Computed values

[r2SCAN+rVV10] AgCdCl4 (P21/c): hull distance = 17 meV/atom, crystal binding energy relative to isolated atoms = 2.61 eV per atom, crystallographic density Dx = 4.18 g/cm3
[r2SCAN meta-GGA] Au1 Ca4 (Fdd2, #43): light transmittance τv of a 10 nm layer = 59 %, hyperbolic window width = 0.00 eV, mean ε2 over 800–2500 nm (interband only, no Drude term) = 29
[r2SCAN meta-GGA] hafnium disilicide/CdZnTe2(110) interface: interfacial energy = 0.749 J/m2
[HSE06 hybrid DFT] cubic AlAs, carbon–carbon complex (C_As–C_As): total magnetisation (charge state -2) = 0 μB
[r2SCAN meta-GGA] Bi1 Ca3 Pd12 (P4/mmm, #123): Ca 3d partial density of states at the Fermi level per eV per Ca atom = 0.13, Pd 4d partial density of states at the Fermi level per eV per Pd atom = 0.60, Bi 6s partial density of states at the Fermi level per eV per Bi atom = 0.026, Bi 6p partial density of states at the Fermi level per eV per Bi atom = 0.36
[r2SCAN+SOC] Ni1 P1 Sc1 (Pnma, #62) (remark: The undoped crystal's own electrons and holes change the coefficient by 10 μV/K or more up to 10²⁰ per cm³ at 300 K, up to 10²⁰ at 600 K and up to 10²¹ at 900 K, and the second set's often at heavier doping and lower temperature too. Those values, of which some even have their sign reversed, hang on the overlap, and on giving electrons and holes the same relaxation time. r2SCAN can close a real gap. HSE06 gives these bands no gap): Seebeck coefficient α at 300 K without doping = -36 uV/K, Seebeck coefficient α at 600 K without doping = -34 uV/K, Seebeck coefficient α at 900 K without doping = -40 uV/K
[r2SCAN meta-GGA] Ga3 Ni2 Rh1 Zr3 (P-62m, #189): mean ε2 over 800–2500 nm (interband only, no Drude term) = 25
[MACE-MPA-0 (machine-learned potential)] C4 N1 Na4 P3 (Fmm2, #42), ordered variant in Fmm2 (remark: doubtful: it relaxed to a cell whose proportions differ from the given one's by over 8%): cell volume per atom = 21.7 A^3/atom
[HSE06 hybrid DFT] Be1 Ce1 N4 Sc2 (Cmcm, #63): calculated minimum vertical gap between the valence and conduction bands = 1.56 eV, calculated Eg (with SOC) = 0.91 eV
[r2SCAN meta-GGA] Ag4 La1 Mg2 Y1 (R-3m, #166): superconducting critical temperature Tc at μ* = 0.10 = 2.6 K, superconducting critical temperature Tc at μ* = 0.16 = 1.4 K
[r2SCAN+rVV10] non-crystalline As0.39S0.35Ge0.26 (remark: a learned potential made the glass): mass density ρm = 3.88 g/cm3
[DFT (PBEsol)] Al3 Ca2 Mg1 Pt4 (P-4m2, #115), indium substitutional on magnesium (In_Mg), 1 in every 4 substituted: substitutional energy = 0.40 eV
[r2SCAN+rVV10] Se1 Te1 Zn2 (P-4m2, #115): crystallographic density Dx = 5.54 g/cm3, energy above the convex hull of competing phases = 25 meV/atom, crystal binding energy relative to isolated atoms = 2.78 eV per atom
[r2SCAN meta-GGA] Al2 Ge1 Pd8 (Immm, #71): interband ε2 at 0.5 eV = 67, interband ε2 at 0.75 eV = 51, interband ε2 at 1 eV = 40, interband ε2 at 1.25 eV = 33, interband ε2 at 1.5 eV = 25, interband ε2 at 2 eV = 19
[r2SCAN+SOC] Bi1 Ca2 Lu1 O6 (P2_1/c, #14): spin-orbit-induced spin splitting in the valence band = 0.00 meV, linear-in-k valence-band spin-splitting parameter = 0.00 eV Å, spin-splitting energy ΔE (CB) = 0.00 meV, conduction-band spin-splitting constant α = 0.00 eV Å
[r2SCAN+rVV10] Al4 Ca1 Se7 (Pmn2_1, #31): average atomic basin volume of calcium from Bader analysis = 17.0 Å3, average atomic basin volume of aluminum from Bader analysis = 6.2 Å3, average atomic basin volume of selenium from Bader analysis = 39.2 Å3
[r2SCAN meta-GGA] Co1 Se4 Ti2 (C2/m, #12): formation enthalpy = -1.09 eV per atom
[r2SCAN+rVV10] C22H40N6NiO2 (P-1, #2): O NQCC (absolute value) = 6.63 MHz, highest nuclear quadrupole resonance frequency of oxygen = 1.99 MHz
[HSE06 hybrid DFT] C1 Ga1 Ti2 (R-3m, #166): wavenumber of the lowest-lying optical phonon at the Brillouin zone centre (negative if imaginary) = 132.3 cm⁻¹
[SevenNet-0 (machine-learned potential)] Co3 Ga6 Ni2 Rh1 (I4/mmm, #139), (110) in-plane biaxial strain of +3%: cell volume per atom = 12.7 A^3/atom
[LAK] Cu1 Ga1 Ru1 (P4/nmm, #129): calculated band-gap energy = 0.00 eV
[r2SCAN meta-GGA] Ag4 Au5 Pt2 (C2/m, #12): plasma frequency = 6.19 eV, root-mean-square Fermi velocity = 8.76 ×10⁵ m/s, ρλ = 11.6 ×10⁻¹⁶ Ω m², smallest intraband plasma frequency = 5.53 eV, max. plasma freq. = 6.96 eV, figure of merit ρλ along the optimal transport axis = 8.84 ×10⁻¹⁶ Ω m²
[r2SCAN+rVV10] Ca1 Mn8 S16 (P-3m1, #164): electric field gradient Vzz at Ca = -2.49 ×10²¹ V/m², η of the EFG at Ca = 0.00, Ca NQCC (absolute value) = 2.45 MHz, highest nuclear quadrupole resonance frequency of calcium = 0.525 MHz
[HSE06 hybrid DFT] α-Ti3AlC2, platinum substitutional on aluminum (Pt_Al), 1 in every 8 substituted: substitutional energy = -0.36 eV